Computed values

We ran DFT-r2SCAN on V8O [P42/mnm] and found that its total spin moment per formula unit is 0.00 μB. We ran DFT-r2SCAN on Hf2SnO5 [P21/c] and found that its net magnetic moment per formula unit is 0.00 μB.